Simulation summary

Gd2GeAt2 (space group R-3m)
functional: r²SCAN+rVV10
conventional cell volume (hexagonal axes, Z = 3): 519.0 Å³

Nb₃Ta₂Mo₂ (space group No. 166)
functional: BEEF-vdW
unit cell volume (hexagonal axes, Z = 3): 366.6 Å³

KInHfTeSe6 (space group P312)
functional: r²SCAN+rVV10
volume of the conventional unit cell: 312.8 Å³
number of formula units Z: 1
volume per atom: 31.28 Å³

In3GaN4 (space group P-43m)
functional: GFN1-xTB (tight binding)
unit cell volume (8 atoms): 128.5 Å³
volume per atom: 16.06 Å³